Calculated properties

Formula; Symmetry; Method; Remark; Result
hexagonal Hf4SbTe3; P-6m2; rev-vdW-DF2; -; total spin moment per formula unit 0.00 μB
Sr3Ca4O5(O2)2; I4/mmm; DFT (r2SCAN); -; total spin moment 0.00 μB/formula unit
tetragonal Mn9Cu3Ga4; P4/mmm; DFT (r2SCAN); -; magnetic moment 0.00 μB per formula unit
monoclinic Sr4SeS3; C2/m; DFT (r2SCAN); -; net moment 0.00 μB/formula unit
B2 TiPt; Pm-3m; DFT (r2SCAN); -; total magnetic moment 0.00 μB per formula unit
orthorhombic Sn2VO6; Pnma; r2SCAN+U+rVV10; the magnetic order is undecided; total magnetic moment per formula unit 1.00 μB
hexagonal scandium chloride; P6_3/mmc; r2SCAN+D4; -; total magnetization per formula unit 0.00 μ_B
monoclinic BiSb3Te6; P2_1/m; r2SCAN+rVV10; -; magnetic moment 0.00 μB/formula unit
hexagonal MnVTe4; P-6m2; DFT (LDA); another spin order may be lower; total magnetic moment 3.42 μB per formula unit
orthorhombic Al2Ge2S7; Pmn2_1; DFT (r2SCAN); -; net magnetic moment 0.00 μB/formula unit
tetragonal In8Al23BP32; P-42m; r2SCANh; -; magnetic moment 0.00 μB/formula unit
tetragonal BaMn2P2O; P4/mmm; AM05+U+SOC; -; total spin moment per formula unit 0.00 μB